| Formula | Symmetry | Method | Result |
|---|---|---|---|
| Ba3CdO4 | #221 | PET-OMAD-S (machine-learned potential) | volume of the unit cell 153.8 Å³; number of atoms in the cell 8 |
| CeLuCo4 | F-43m | r2SCAN | unit cell volume (Z = 4) 358.8 Å³ |
| Mg2LaAu4Zn | #166 | r2SCAN | unit cell volume (hexagonal axes) 483.0 Å³; number of formula units Z 3 |
| Ti5Mo4Co | #123 | r2SCAN+rVV10 | unit cell volume (Z = 1) 151.0 Å³; volume per atom 15.10 Å³ |
| MgSO4 | I-4 | PET-OMAD-S (machine-learned potential) | cell volume 209.9 Å³; number of formula units Z 2 |
| Ba2AuAs | Fm-3m | HSE06 | unit cell volume 511.0 Å³; number of atoms in the cell 16 |
| GdFe6Sn6 | Cmcm | r2SCAN | cell volume V 921.4 Å³; number of atoms in the cell 52 |
| SnGe2O6 | P-31m | r2SCAN | cell volume V 90.99 Å³; number of formula units Z 1; volume per atom 10.11 Å³ |